Simulation summary

According to r²SCAN, Rb$_{2}$InPuO$_{6}$ [#225] has a VB1–VB2 splitting in the spin channel of the VBM of 0.00 eV.

According to r2SCAN+U, Ca2NiTeO6 [P21/c] has a VB1–VB2 splitting in the spin channel of the VBM of 0.00 eV.

At the r2SCAN+rVV10 level, CuMnInTe$_{3}$ [#8] shows a VB1–VB2 splitting in the spin channel of the VBM of 0.04 eV.

At the r2SCAN+U+rVV10 level, TiBrCl$_{2}$ [#38] shows a VB1–VB2 splitting in the spin channel of the VBM of 1.19 eV.

According to r²SCAN, Sr$_{3}$MgOs$_{2}$O$_{9}$ [#164] has a VB1–VB2 splitting in the spin channel of the VBM of 0.04 eV.

According to r²SCAN, MnTeS [#216] has a VB1–VB2 splitting in the spin channel of the VBM of 0.00 eV.

At the r2SCAN+U level, RbUReO$_{6}$ [#44] shows a VB1–VB2 splitting in the spin channel of the VBM of 0.01 eV.

At the r2SCAN+U level, MgFeGeO$_{4}$ [#74] shows a VB1–VB2 splitting in the spin channel of the VBM of 0.00 eV.

According to r2SCAN+rVV10, K$_{2}$MnZr$_{2}$Te$_{6}$ [#12] has a VB1–VB2 splitting in the spin channel of the VBM of 0.00 eV.

At the r²SCAN level, RuAg6F12 [R-3] shows a VB1–VB2 splitting in the spin channel of the VBM of 0.00 eV.

At the r2SCAN+U level, MnNb$_{2}$O$_{6}$ [#60] shows a VB1–VB2 splitting in the spin channel of the VBM of 0.00 eV.

According to r2SCAN+U+rVV10, MnGe3Br8 [R-3m] has a VB1–VB2 splitting in the spin channel of the VBM of 0.00 eV.

According to r²SCAN, CuZnSi$_{4}$O$_{10}$ [#130] has a VB1–VB2 splitting in the spin channel of the VBM of 0.00 eV.

According to r2SCAN+U+rVV10, Cs$_{2}$VBr$_{4}$F$_{2}$ [#12] has a VB1–VB2 splitting in the spin channel of the VBM of 0.00 eV.

At the r²SCAN level, Li$_{3}$HfV$_{2}$S$_{6}$ [#12] shows a VB1–VB2 splitting in the spin channel of the VBM of 0.09 eV.

According to r2SCAN+U, ZrW$_{4}$O$_{12}$ [#139] has a VB1–VB2 splitting in the spin channel of the VBM of 0.00 eV.

At the r2SCAN+U level, K3MoF7 [Cm] shows a VB1–VB2 splitting in the spin channel of the VBM of 0.00 eV and an energy distance to the opposite-spin VBM of 2.22 eV.

According to r²SCAN, AgSO$_{4}$ [#2] has a VB1–VB2 splitting in the spin channel of the VBM of 0.01 eV.

According to r2SCAN+U, Ca$_{6}$Co$_{3}$ScO$_{12}$ [#5] has a VB1–VB2 splitting in the spin channel of the VBM of 0.00 eV.

At the r²SCAN level, MnLi3H7 [Cm] shows a VB1–VB2 splitting in the spin channel of the VBM of 0.70 eV.

According to r2SCAN+rVV10, CoAl2Se4 [R-3m] has a VB1–VB2 splitting in the spin channel of the VBM of 0.33 eV.

At the r²SCAN level, CuPdO$_{3}$ [#2] shows a VB1–VB2 splitting in the spin channel of the VBM of 0.20 eV.

At the r2SCAN+rVV10 level, OsBrCl$_{6}$ [#15] shows a VB1–VB2 splitting in the spin channel of the VBM of 0.00 eV.

According to r²SCAN, KPuF$_{6}$ [#163] has a VB1–VB2 splitting in the spin channel of the VBM of 0.00 eV and an energy distance to the opposite-spin VBM of 1.51 eV.